Within rVV10, tetragonal SNF in P-421c is found to have a unit-cell volume (Z = 8) of 350.0 Å³. Within r2SCAN meta-GGA, monoclinic CuAs2Cl in C2/m is found to have a unit cell volume (Z = 4) of 362.7 Å³. Within PBE+D4, tetragonal GaAuSeTe in P4/mmm is found to have a cell volume V of 88.04 Å³ and a number of formula units Z of 1. tetragonal CdSe in P42/mnm was studied in DFT-LDA, where its unit-cell volume equals 226.7 Å³ and its number of formula units Z equals 4. orthorhombic VCdCu2S2Se2 in Fmm2 was studied in HISS, where its volume of the unit cell equals 683.7 Å³ and its number of formula units Z equals 4. hexagonal NaICl2 in P63/mmc was studied in r2SCAN meta-GGA, where its cell volume V equals 256.7 Å³ and its number of atoms in the cell equals 8. tetragonal MoBi2O6 in I-42m was studied in HSE06 hybrid DFT, where its unit-cell volume (18 atoms) equals 280.8 Å³. Within SevenNet-l3i5 (machine-learned potential), rhombohedral In2Te3 in R-3c is found to have a unit cell volume (hexagonal axes, Z = 6) of 1010 Å³. Within GGA-PBEsol, monoclinic PbLiBr3 in P21/m is found to have a unit-cell volume (10 atoms) of 317.0 Å³ and a volume per atom of 31.70 Å³. tetragonal Ga9BaK2 in I-4m2 was studied in GGA-PBEsol, where its cell volume equals 564.0 Å³ and its number of formula units Z equals 2. Within rMS-RPBEl, tetragonal BiAgF4 in P4/mmm is found to have a unit cell volume (6 atoms) of 97.18 Å³. Within GGA-PBEsol, orthorhombic CrCsS2 in Immm is found to have a unit cell volume of 435.9 Å³, a number of formula units Z of 4 and a volume per atom of 27.25 Å³.